crystal; symmetry; method; remark; net magnetic moment per f.u. [μB]
Rh2MnMo; I4/mmm; DFT (r2SCAN); -; 0.00
ThCr2Si2-type Co2NpSi2; -; DFT (r2SCAN); -; 0.00
Be5B2; I4_1/amd; DFT (PBE); -; 0.00
H4MnO2BrCl; Cm; hybrid DFT (HSE06); another spin order may be lower; 5.00
Na6MgTiO4N12; P2/m; r2SCANh; -; 0.00
Fe3Mn3HfSi6; P2; DFT (PBEsol); not the ground state; 8.28
Ni5Fe4As5; I-4; DFT (r2SCAN); -; 16.87
SnMgNa2; P6_3/mmc; r2SCAN+rVV10; -; 0.00
Bi2O3; Pnma; DFT (r2SCAN); -; 0.00
AuAgK2I4; Fmm2; r2SCAN+rVV10; -; 0.00
FeP3N6; Pna2_1; r2SCAN+rVV10; -; 0.00
rutile VO2; -; DFT (PBEsol); -; 1.0
Cu2Cs2Sb2Se5; P-1; r2SCAN+rVV10; -; 0.00
MnB; I4_1/amd; DFT (r2SCAN); -; 2.10
Rh2DyB2; I4/mmm; DFT (r2SCAN); 4f moments left out; 0.00
MnCo5Ga4; P4/mmm; DFT (r2SCAN); -; 4.8
Ni2CoHf3; P4/mmm; DFT (r2SCAN); -; 0.79
Li3SbS4; I-42m; DFT (r2SCAN); -; 0.00
Cu2MnSe4; P-3m1; DFT (r2SCAN); -; 3.69
Pd4NiCoSn2; Pmmm; DFT-LDA; another spin order may be lower; 1.21
Tc3Mo2Nb; P-3m1; r2SCAN+rVV10; -; 0.00
Ac3YLu4O12; Pm; DFT (r2SCAN); -; 0.00
Sn3NiBa5O12; P31m; DFT (r2SCAN); another spin order may be lower; 2.00
Pt2FeW; Pmmm; DFT (r2SCAN); -; 0.00
Co3NiLa4O12; P-1; r2SCAN+U; -; 7.0
Nb3As2Te2; R3m; r2SCAN+rVV10; -; 0.00
MgLiH3; Pnma; DFT (r2SCAN); -; 0.00
Mg5ScLa4; P4/mmm; DFT (r2SCAN); -; 0.00
half-Heusler MnCoSb; F-43m; DFT (PBE); -; 3.0
CaSrSi; Pnma; r2SCAN+rVV10; -; 0.00
V2HfS4Se2; P-3m1; r2SCAN+rVV10; another spin order may be lower; 2.08
FeMgGe; P4/nmm; DFT (r2SCAN); -; 2.51